{"formula": "Cu5As", "sg": "P-62m", "xc": "r2SCAN meta-GGA", "EFG Vzz (As) [×10²¹ V/m²]": -4.74, "As quadrupolar asymmetry parameter ηQ": 0.00, "unsigned quadrupole coupling constant (QCC) of As [MHz]": 35.6, "position of the highest-frequency peak in the arsenic NQR spectrum [MHz]": 17.8}
{"formula": "Li4Mn3CrP4O16", "sg": "Pm", "xc": "r²SCAN+U", "EFG Vzz (Cr) [×10²¹ V/m²]": 9.15, "Cr quadrupolar asymmetry parameter ηQ": 0.16, "unsigned quadrupole coupling constant (QCC) of Cr [MHz]": 33.2, "position of the highest-frequency peak in the chromium NQR spectrum [MHz]": 16.7}